Calculations on tungsten fluoride (WF3) (space group Im-3, no. 204) with r2SCAN+U+rVV10 yield a unit cell volume (Z = 8) of 480.0 Å³ and a volume per atom of 15.00 Å³.
Calculations on FePSe (space group Immm, no. 71) with PET-OMat-S (machine-learned potential) yield a unit-cell volume of 180.5 Å³ and a number of atoms in the cell of 12.
Calculations on Cl2LuS2Sc (space group Pmm2, no. 25) with optB88-vdW yield a unit cell volume (Z = 1) of 144.0 Å³.
Calculations on Ti4ZnC2P (space group P-6m2) with HSE06 yield a unit cell volume (Z = 1) of 104.6 Å³.
Calculations on GeSiV (space group Fdd2, no. 43) with r2SCAN yield a unit cell volume of 323.8 Å³ and a number of formula units Z of 8.
With SG4, we obtain for AlW4 intermetallic (space group I4/m, no. 87) a volume of the conventional unit cell of 155.2 Å³ and a number of atoms in the cell of 10.
Calculations on Mg2Cd2SeTe3 (space group Cm) with PET-OMAD-S+D3(BJ) (machine-learned potential) yield a cell volume V of 493.1 Å³ and a number of formula units Z of 2.
With PET-OMat-S (machine-learned potential), we obtain for Y2ZnNi3 (space group R-3m) a conventional cell volume (hexagonal axes) of 291.1 Å³, a number of formula units Z of 3 and a volume per atom of 16.17 Å³.